C24H38N2O4 (P-1, #2) by r²SCAN+rVV10 → conduction-band effective mass 38.00 m0